* CdSnF6 in Fm-3m, No. 225, on the lattice of CaSnF6: r2SCAN0 computed lowest direct bandgap 7.245 eV
* MgFeSnF6 in C2, No. 5: r2SCAN+U net magnetic moment μ 0.44 μB per atom
* Al2TeSe4 in I4/m, No. 87: Boltzmann equation in r2SCAN+rVV10 ratio of coherence conductivity κc to total lattice thermal conductivity κL at 300 K (BTE with the r2SCAN functional) 1.75 %, κL anisotropy (max/min) at 300 K from the r²SCAN phonon BTE 1.56, lowest principal lattice thermal conductivity at 300 K from the phonon Boltzmann equation with r2SCAN force constants 4.13 W m⁻¹ K⁻¹, mean phonon Γ/ω at 300 K (r2SCAN BTE) 1.14 %, lattice thermal conductivity (κxx + κyy + κzz)/3 at 300 K (r2SCAN, BTE) 4.90 W m⁻¹ K⁻¹
* Cr4GeS8 in F-43m, No. 216, at 300 K: DFT (r2SCAN) frequency below which phonons contribute 50% of κL in 100 nm grains 77 cm-1, frequency below which phonons contribute 90% of κL in 100 nm grains 160 cm-1
* Ba2SmSbO6 in Fm-3m, No. 225: DFT (r2SCAN) number of 5p electrons per antimony atom in filled states 1.1, occupied Sb 5p band center relative to the valence band maximum -3.90 eV, number of 2p electrons per oxygen atom in filled states 5.1, occupied O 2p band center relative to the valence band maximum -1.60 eV
* Sc3IrGa5 in P31m, neutral Ga vacancy (9-fold site), 27-atom cell, from the pure elements: hybrid DFT (HSE06) (remark: doubtful: it includes the strain energy of another functional's geometry) defect formation enthalpy ΔHf 2.09 eV
* Cs2PaOBr5 in I4mm, No. 107: r2SCAN+rVV10 valence-band hole effective mass within the ab plane 2.7 m_e, c-axis hole effective mass 1.5 m_e
* MnNi4Zn in C2/m, No. 12: DFT (r2SCAN) elastic modulus c11 264 GPa, elastic modulus c12 166 GPa, elastic modulus c13 97.3 GPa, elastic modulus c22 222 GPa, elastic modulus c23 150 GPa, elastic modulus c33 277 GPa
* TiS in P-6m2, No. 187, conduction electrons: r2SCAN + SOC (remark: The undoped crystal's own electrons and holes change the coefficient by 10 μV/K or more up to 10²¹ per cm³ at 300 K, up to 10²¹ at 600 K and up to 10²¹ at 900 K, and the second set's often at heavier doping and lower temperature too. Those values, of which some even have their sign reversed, hang on the overlap, and on giving electrons and holes the same relaxation time. r2SCAN can close a real gap. HSE06 gives these bands no gap) Seebeck coefficient (1e+18 cm⁻³ doping, 600 K) 28 μV K⁻¹, Seebeck coefficient (1e+19 cm⁻³ doping, 600 K) 27 μV K⁻¹, Seebeck coefficient (1e+20 cm⁻³ doping, 600 K) 24 μV K⁻¹, Seebeck coefficient (1e+21 cm⁻³ doping, 600 K) -15 μV K⁻¹
* Zn3Fe4Mo6O24 in P-1, No. 2: r2SCAN+U average Bader volume per Zn atom 10.3 Å³, average Bader volume per Fe atom 9.6 Å³, average Bader volume per Mo atom 11.2 Å³, average Bader volume per O atom 15.3 Å³
* MnPd4Al5 in P4/mmm, No. 123: SevenNet-0 (machine-learned potential) lowest q = 0 optical phonon frequency ν_opt (minus sign if imaginary) 53.75 cm-1
* Fe4TlSb12 in Im-3, No. 204, double counting: fixed, kelvin: 600: PBEsol+DMFT at 600 K with a fixed double counting, paramagnetic DMFT bandgap Eg in the PM phase 0.0 eV, DMFT mass enhancement 1.80, Sommerfeld parameter γ per f.u. in dynamical mean-field theory (DMFT) 163.1 mJ/(mol K²), long-time local moment from DMFT 0.90 μ_B, instantaneous local moment from dynamical mean-field theory 1.84 μ_B
* film of P63/mmc Co (10-11) on I-42d AgInSe2 (110): r2SCAN+rVV10 shortest distance across the interface 2.38 Å, interface dipole Δ 0.08 eV
* PrVGe3(10-10) in P63/mmc, No. 194, Ge-terminated, with Pr beneath: DFT (r2SCAN) (remark: 4f moments left out) atom-projected moment m of the V atoms closest to the surface 1.19 μ_B
* Nb2Co3Ni3 in Pmmm, No. 47: DFT (r2SCAN) bulk modulus B 223 GPa
* GexIn1−xTe (x = 0.233) in Fm-3m, No. 225, random solid solution: r2SCAN+rVV10 mixing enthalpy 5.9 meV per atom, interaction parameter Ω 0.066 eV per shared site, crystallographic density Dx 6.68 g cm⁻³, excess volume over the linear Vegard interpolation between end members 0.2 %
* MgZrRuAg in P4mm, No. 99: PET-OMat-S (machine-learned potential) K0 89 GPa
* Pr3Tl5(001) in Cmcm, No. 63, terminated by a half-occupied layer of Tl, with PrTl3 beneath: DFT (r2SCAN) electron work function 3.75 eV
* C5H4N2O5Pb in P21/c, No. 14: r2SCAN+rVV10 elastic modulus c46 6.0 GPa
* ScPd4Al3 in R-3m, No. 166: PBEsol+DMFT at 600 K with a fixed double counting spectral weight on magnetic ions normalised to the total at the poorer edge of the DMFT energy gap, assigned 0 if there is no gap or a broad band sets it 0.00 %
* Rb2CdPb in Cmcm: hybrid DFT (HSE06) computed largest energy gap near the Fermi level 0.480 eV, computed gap between the highest occupied and lowest unoccupied levels 0.480 eV
* Sr2CaRuO6 in P21/c: DFT (r2SCAN) d(log moment)/d(log volume) 0.08
* Li4LaCu3F12 in Im-3: r2SCAN+U reflectivity (450 nm) 6 %, reflectivity (550 nm) 6 %, reflectivity (633 nm) 6 %, reflectivity (650 nm) 6 %
* Pd21Ge8(110) in I41/a, No. 88, Pd-terminated, with Ge beneath: DFT (r2SCAN) outward displacement of the outermost Pd atoms relative to the slab centre -0.23 Å